Simulation summary

Within SevenNet-0 (machine-learned potential), Ru2Pt3 [R-3m] is found to have a conventional cell volume (hexagonal axes, Z = 3) of 226.4 Å³ and a volume per atom of 15.09 Å³.

ScCu5 [F-43m] was studied in LDA, where its conventional cell volume (Z = 4) equals 298.6 Å³.

Within PBEsol, InAlSb2 [P-4m2] is found to have a conventional cell volume of 127.3 Å³, a number of formula units Z of 1 and a volume per atom of 31.82 Å³.

B6N5Sb [P-6m2] was studied in rev-vdW-DF2, where its conventional cell volume equals 139.6 Å³, its number of formula units Z equals 1 and its volume per atom equals 11.64 Å³.

Within PBEsol, Pt5AlGe [P4/mmm] is found to have a conventional cell volume (Z = 1) of 107.5 Å³.

CuPt2S4 [P2/m] was studied in r2SCAN, where its conventional cell volume equals 250.7 Å³ and its number of formula units Z equals 2.

Within PBEsol, Ta5Mn [Cmmm] is found to have a conventional cell volume (Z = 2) of 197.3 Å³.

Na2Li2MgZnTe4 [Cm] was studied in PET-MAD-S 1.6+D3(BJ) (machine-learned potential), where its conventional cell volume equals 521.8 Å³ and its number of atoms in the cell equals 20.